First-principles data

compound  symmetry  method  atomic volume [Å³ per atom]
Zr3VFe8  R3m  r2SCAN  14.4